First-principles data

Within r2SCAN+SOC, negative charge carriers (e⁻) in SnNaP in P6_3mc, No. 186 (remark: The undoped crystal's own electrons and holes change the coefficient by 10 μV/K or more up to 10¹⁸ per cm³ at 900 K, and the second set's often at heavier doping and lower temperature too. Those values hang on the gap, and on giving electrons and holes the same relaxation time. r2SCAN usually makes a gap too narrow. HSE06 gives these bands a gap of 1.04 eV) is found to have a S (900 K, doping 1e+18 cm⁻³) of -354 μV K⁻¹, a S (900 K, doping 1e+19 cm⁻³) of -440 μV K⁻¹, a S (900 K, doping 1e+20 cm⁻³) of -256 μV K⁻¹ and a S (900 K, doping 1e+21 cm⁻³) of -94 μV K⁻¹.
Mg2AgAlSe4 in I-42m (+2.4% biaxial strain in the (001) plane) was studied in HSE06, where its theoretical E_g (direct) equals 2.826 eV, its strain energy equals 4.320 meV/atom and its mean in-plane stress σ_∥ (positive = tensile) equals 1.113 GPa.
Within PBEsol, RhNdSi3 in I4mm, No. 107 is found to have a length of lattice vector a of 4.162 Å and a lattice constant c of 9.796 Å.
Within r2SCAN+D3(BJ), downeyite (selenium dioxide) (-2% biaxial strain in the (001) plane) is found to have a strain along the (001) plane normal of 0.187 %.
tetragonal spinel lithium zinc niobate in P4_322, No. 95 was studied in r2SCAN, where its formation enthalpy equals -2.5 eV/atom.
MoZn6 in Fm-3m was studied in r2SCAN, where its density of states at the Fermi level equals 0.40 per eV per atom.
Te on V's site in Ba3V4O13 in C2/c was studied in the study of a defect in HSE06 (with r2SCAN's lattice and size correction), where its HSE06 donor ionization energy equals 2.68 eV, its acceptor transition level of the defect above the valence band maximum (HSE06) equals 2.00 eV and its distance of the deepest charge transition level from the closer band edge, calculated with HSE06 equals 2.00 eV.
Within r2SCAN, SnZrO4 in C2/c, No. 15 is found to have an effective hole mass along a direction tilted 17° from the normal to the b–c plane of 2.0 m₀, a m_h* (∥ b) of 3.2 m₀ and a hole band mass in a direction inclined at 17° to [001] of 5.8 m₀.